Ba2SrSb2 in P-3m1, at a temperature of 300 K | r2SCAN+rVV10 | lattice thermal conductivity 1.1 W/(m K) | isotopically pure lattice thermal conductivity 1.1 W/(m K) | lattice thermal conductivity in 100 nm grains 0.82 W/(m K) | lattice thermal diffusivity 1.1 mm²/s | isochoric heat capacity 0.97 MJ/(m³ K) | heat capacity weighted anharmonic linewidth percent of frequency 3.6
Sr2NiPt3Al4 in P-4m2, (101) facet, terminated by 2 Sr over PtAl and, on the other side, terminated by NiAl over PtAl | r²SCAN | mean surface energy 1.20 J/m² | mean tensile surface stress averaged over directions 0.8 N/m
MoO2F2 (molybdenum dioxydifluoride) in Pmc21, electrons as charge carriers | r2SCAN + SOC | Seebeck coefficient at 300 K (doping 1e+18 per cm³) -617 μV/K | Seebeck coefficient at 300 K (doping 1e+19 per cm³) -419 μV/K | Seebeck coefficient at 300 K (doping 1e+20 per cm³) -223 μV/K | Seebeck coefficient at 300 K (doping 1e+21 per cm³) -48 μV/K
ZrTaGa2 in Pnma | r²SCAN | mean Bader basin volume (Zr) 15.3 Å³ | mean Bader basin volume (Ta) 19.1 Å³ | mean Bader basin volume (Ga) 18.3 Å³
Hf2ON2 in I4/mmm, missing N atom, Δμ at the growth limit of lowest defect ΔH_f | r2SCAN with HSE06 band edges (remark: further charges may be stable) | formation energy with Fermi level in mid gap 1.71 eV
C14H14N2 in P-1 | HSE | calculated least direct gap 3.75 eV | calculated band gap with spin-orbit coupling 3.73 eV
Rb2CdPaSe4 in P2/m | r2SCAN+rVV10 shifted to the HSE06 gap | refractive index at 589 nm (nearly perpendicular to the ab plane) 2.25 | refractive index at 589 nm (at 5° from a) 2.40 | refractive index at 589 nm (along b) 2.44
BaAg6Te4 in Cm | r2SCAN+rVV10 | field gradient Vzz (Ba) 4.35 ×10²¹ V/m² | field gradient's asymmetry (Ba) 0.40 | quadrupole coupling size (Ba) 24.8 MHz | highest NQR line (Ba) 12.7 MHz